Calculated properties

KNa₂BiCl₆ (R3) by r2SCAN shifted to the HSE06 gap with spin–orbit coupling → refractive index at long wavelengths 1.80, electronic permittivity 3.25, refractive index at 589 nm 1.87, birefringence at long wavelengths 0.013, birefringence at 589 nm 0.017, Abbe number 17
K₂TlInCl₆ (R3) by r2SCAN+rVV10 shifted to the HSE06 gap → refractive index at long wavelengths 1.75, electronic permittivity 3.05, refractive index at 589 nm 1.79, birefringence at long wavelengths 0.016, birefringence at 589 nm 0.018, Abbe number 24
Na₂AgInBr₆ (R3) by r2SCAN+rVV10 shifted to the HSE06 gap → refractive index at long wavelengths 1.95, electronic permittivity 3.82, refractive index at 589 nm 2.04, birefringence at long wavelengths 0.013, birefringence at 589 nm 0.023, onset of direct absorption at 1 per μm 2.99 eV
Cm₂ReO₅ (I4/m) by r2SCAN shifted to the HSE06 gap → refractive index at long wavelengths 2.44, electronic permittivity 5.96, refractive index at 589 nm 2.69, birefringence at long wavelengths 0.138, birefringence at 589 nm 0.080, onset of direct absorption at 1 per μm 2.15 eV
RbTlBe2F8 (C2/m) by r2SCAN shifted to the HSE06 gap → refractive index at long wavelengths 1.43, electronic permittivity 2.03, refractive index at 589 nm 1.44, birefringence at long wavelengths 0.020, birefringence at 589 nm 0.021, Abbe number 59
TlYCu₂F₈ (I422) by r2SCAN shifted to the HSE06 gap → refractive index at long wavelengths 1.61, electronic permittivity 2.61, refractive index at 589 nm 1.63, birefringence at long wavelengths 0.018, birefringence at 589 nm 0.021, Abbe number 40
C₉H₁₀ClNO₂ (P-1) by r2SCAN+rVV10 shifted to the HSE06 gap → refractive index at long wavelengths 1.84, electronic permittivity 3.39, refractive index at 589 nm 1.92, birefringence at long wavelengths 0.478, birefringence at 589 nm 0.566, Abbe number 11
CaMgF4 (Cmc21) by r2SCAN shifted to the HSE06 gap → refractive index at long wavelengths 1.42, electronic permittivity 2.02, refractive index at 589 nm 1.43, birefringence at long wavelengths 0.019, birefringence at 589 nm 0.019, Abbe number 110
SrZrGeO₅ (C2/c) by r2SCAN shifted to the HSE06 gap → refractive index at long wavelengths 1.84, electronic permittivity 3.38, refractive index at 589 nm 1.86, birefringence at long wavelengths 0.073, birefringence at 589 nm 0.080, Abbe number 44
YCl₃·6H₂O (P2/c) by r2SCAN+rVV10 shifted to the HSE06 gap → refractive index at long wavelengths 1.60, electronic permittivity 2.56, refractive index at 589 nm 1.61, birefringence at long wavelengths 0.008, birefringence at 589 nm 0.008, Abbe number 57
Ca₃Pm₂UN₆ (C2/m) by r2SCAN shifted to the HSE06 gap → refractive index at long wavelengths 2.57, electronic permittivity 6.60, refractive index at 589 nm 2.80, birefringence at long wavelengths 0.131, birefringence at 589 nm 0.180, onset of direct absorption at 1 per μm 2.59 eV
RbTlCu2Cl4 (I222) by r2SCAN shifted to the HSE06 gap with spin–orbit coupling → refractive index at long wavelengths 1.89, electronic permittivity 3.59, refractive index at 589 nm 1.95, birefringence at long wavelengths 0.018, birefringence at 589 nm 0.020, Abbe number 21